Calculated properties

K2Zr(PO4)2 in P-3 | DFT-r2SCAN | hole effective mass in the ab plane 10 m0 | hole eff. mass (c direction) 12 m0
C4H5DyN2O7S in P2_1/c | r2SCAN+rVV10 | stacking period per layer in the parent crystal 10.53 Å | distance of closest approach between atoms of different layers 2.19 Å
WMo2IrO8 in P2/m | PET-MAD-S 1.6 (machine-learned potential) | wavenumber of the lowest-lying optical phonon at the Brillouin zone centre (negative if imaginary) 100.6 cm^-1
stannite silver zinc tin sulfide, Hg-for-Ag substitution, 1 in 8 | DFT-r2SCAN | unit-cell parameter a 5.545 Å | lattice constant c 12.10 Å | average distance from the impurity site to the 4 nearest atoms 2.586 Å | atomic volume change ΔΩ/Ω0 1.597 %
Mg6PdGa in I4/mmm | DFT-r2SCAN | avg. Bader charge (Mg) 0.80 e | avg. Bader charge (Pd) -2.81 e | avg. Bader charge (Ga) -1.97 e
Sc2ZrTiP4 in P2/m | DFT-r2SCAN | plasma energy 4.42 eV | square root of the mean-square Fermi velocity 5.30 ×10⁵ m/s | ρ0λ product 14.3 ×10⁻¹⁶ Ω m² | lowest plasma frequency ωp 4.20 eV | ħω_p (max) 4.68 eV | ρλ along the most favorable axis 13.2 ×10⁻¹⁶ Ω m²
LaAuZnAs2 in P3m1 | DFT-r2SCAN | wavenumber of the lowest-lying optical phonon at the Brillouin zone centre (negative if imaginary) 46.81 cm^-1
lead titanate in P2_1/m, at 300 K | DFT-r2SCAN | frequency below which phonons contribute 50% of κL in 100 nm grains 74 cm^-1 | frequency below which phonons contribute 90% of κL in 100 nm grains 490 cm^-1
Na2Zn3F8 in C2/m | DFT-r2SCAN | Zn–F nearest-neighbor distance 1.99 Å | Na–F nearest-neighbor distance 2.25 Å
Ta3In(110) surface in P4/mmm, 4.8 Å film | SG4 (remark: doubtful) | D(E) averaged from about 0.2 eV below to about 0.2 eV above EF 1.175 states/eV per atom
y-yttrium disilicate(011) surface, terminated by O over O, from the bulk band edges | DFT-r2SCAN | surface ionization potential 8.10 eV
CdAlSbSe in R3m | r2SCAN + SOC (remark: The undoped crystal's own electrons and holes change the coefficient by 10 μV/K or more up to 10¹⁸ per cm³ at 900 K, and the second set's often at heavier doping and lower temperature too. Those values hang on the gap, and on giving electrons and holes the same relaxation time. r2SCAN usually makes a gap too narrow. HSE06 gives these bands a gap of 1.06 eV) | undoped Seebeck coefficient at 600 K in the density-of-states scattering model -590 μV K⁻¹ | undoped Seebeck coefficient at 900 K in the density-of-states scattering model -419 μV K⁻¹
CaBi2O6 in P-31m, at 300 K | DFT-r2SCAN | median speed of heat-carrying phonons along the lowest-κ direction 1.3 km/s | τ_median of heat carriers along the axis of smallest κ 14 ps
La2CuGa3 in Fmmm | DFT-r2SCAN | Ga 4s orbital occupancy per atom 1.1 | Ga 4s-band center vs. EF (occupied states) -6.28 eV | Ga 4p orbital occupancy per atom 2.3 | Ga 4p-band center vs. EF (occupied states) -1.94 eV
titanium disulfide in C2/m, free-standing 2D crystal, 1 layer | DFT (LDA) | cleavage energy 0.31 J m⁻²
YNi4CuSn2 in R-3m | DFT-r2SCAN | compression modulus 120 GPa
Cd4Al6O12Te in I-43m, at 300 K | DFT-r2SCAN | cubic anharmonic force as a percentage of the harmonic force at classical thermal displacements 16 | % of heat-carrying phonon scattering from 4ph processes 8 | percentage contribution of tunneling to thermal conductivity 5
Hf3ZrN in Pm-3m | vdW-DF-C09 | D(E) averaged from about 0.2 eV below to about 0.2 eV above EF 0.823 states/eV per atom
C19H15NO5 in P-1 | r2SCAN+rVV10 | formation energy -0.22 eV/atom
Rh2Al8Ge in C2/m | DFT-r2SCAN | average atomic basin volume of rhodium from Bader analysis 32.8 Å^3 | average atomic basin volume of germanium from Bader analysis 25.0 Å^3
HfCuAu in I4mm | DFT-r2SCAN | ηQ(Hf) 0.00 | principal EFG component Vzz at the Cu site 1.41 ×10²¹ V/m² | ηQ(Cu) 0.00
LiTiCl4 in P2/m | r2SCAN+U+rVV10 | E_exfol 11.9 meV Å⁻² | E_exfol/atom 44 meV atom⁻¹ | ionization potential (IP) of the isolated layer 6.82 eV | monolayer EA 4.81 eV | layer thickness between outermost atomic planes 2.81 Å
Y4MgS7 in Cm | DFT-HSE06 | electronic contribution to the dielectric constant 5.95 | refractive index 2.44 | birefringence Δn 0.083 | reflectance R (hν < Eg) 0.175 | electronic polarizability 39.5 Å³ per formula unit
Co2MnSe6 in C2/m | r2SCAN+rVV10 | magnetization M 0.00 μB/atom
La3AlTiTe7 in P6_3 | an independent-particle absorption spectrum (r2SCAN, shifted to HSE06's gap) | calculated absorption onset relative to the band gap 0.02 eV | optical birefringence at 589 nm 0.442 | refractive index at 589 nm 3.19
Ca2VO3 in Immm, N substituting for O (site 1 of 2), 1 in 24 | DFT-HSE06 | calculated largest spacing between adjacent energy levels near the Fermi level 2.468 eV | calculated E_LUMO − E_HOMO 2.468 eV | total magnetic moment per cell 1 μB | maximum site-projected spin moment 2.415 μB
monoclinic gallium oxide, Ge-for-Ga substitution next to a Ca-for-Ga substitution | DFT-HSE06 | pairing energy (positive = bound) for Fermi level at the host's own trapped hole's level 0.02 eV | pairing energy (positive = bound) for Fermi level in the middle of the gap 0.50 eV | pairing energy (positive = bound) for Fermi level at the conduction band minimum 0.50 eV | pairing energy (positive = bound) for neutral pair from neutral constituents 3.92 eV
CaMg3Rh4 in P4/mmm | DFT-r2SCAN | interband contribution to ε2 at 0.5 eV 56 | interband contribution to ε2 at 0.75 eV 39 | interband contribution to ε2 at 1 eV 23 | interband contribution to ε2 at 1.25 eV 13 | interband contribution to ε2 at 1.5 eV 10 | interband contribution to ε2 at 2 eV 11
NiIn2 in I4/mcm | AM05 | cell volume per atom 17.9 Å³/atom
MgZnSe2 in R3m, Li on Zn's site | r2SCAN+rVV10 with HSE06 band edges (remark: further charges may be stable) | photoluminescence linewidth at 300 K for recombination of a conduction-band electron with the defect in charge state 0 0.41 eV
CrB(111)/HfS2(0001) stack | r2SCAN+rVV10 | minimum atom–atom distance between film and substrate 2.40 Å | interface dipole Δ -0.09 eV
Rb3K3ZnF8 in R-3m | DFT-r2SCAN | electron effective mass in the ab plane 0.60 m0 | c-axis electron effective mass 0.65 m0